DFT results

| compound | space group | case | functional | site-averaged ¹³C isotropic shift [ppm] |
|---|---|---|---|---|
| dolomite CaMg(CO3)2 | R-3 | element: C | an NMR calculation (GIPAW in r2SCAN-L, calibrated on measured shifts) | 166.9 |